DFT results

crystal; symmetry; theory; remark; result
L10 IrNb; -; GGA-PBE; -; "volume of the conventional unit cell 31.97 Å³; number of formula units Z 1; volume per atom 15.98 Å³"
NiSc2Ge2; P4/mbm; r²SCAN; -; unit cell volume (Z = 2) 168.3 Å³
Nb6BaO16; Amm2; r²SCAN; -; "unit cell volume (Z = 2) 606.2 Å³; volume per atom 13.18 Å³"
PbSnI4; Pmm2; rev-vdW-DF2; -; volume of the unit cell (6 atoms) 254.9 Å³
YSc4AlGaN7; Cm; r²SCAN; doubtful: this method may have relaxed the cell to another structure than the given one; volume of the conventional unit cell (Z = 2) 323.1 Å³
Ga4Pt5Mn; P4/mmm; HSE; -; volume of the conventional unit cell (Z = 1) 149.6 Å³
ZnRu2Zr3; P4/mmm; r²SCAN; -; "unit-cell volume 105.9 Å³; number of atoms in the cell 6"
fcc cobalt metal; -; DFT-LDA; -; "conventional cell volume (4 atoms) 40.12 Å³; volume per atom 10.03 Å³"